First-principles data

Crystal & Symmetry & Functional & Result & experiment \\
\hline
TiS & P-6m2, #187 & PBEsol+SOC & density of states within about 0.4 eV of the Fermi level 0.355 states/eV per atom & - \\
Mg$_{3}$N$_{2}$ & Ia-3, #206 & DFT-r2SCAN & density 2.74 g/cm³; cohesive energy 3.86 eV/atom & density 2.71 g/cm³ (cubic, 298 K), cohesive energy 439.58 kcal/mol (0 K) \\
Zn5S4Se & R3m & DFT-HSE06 & theoretical band gap 2.74 eV & - \\
La4N2Te2S & C2/m & r2SCAN+SOC & r2SCAN gap with the coupling 0.77 eV & - \\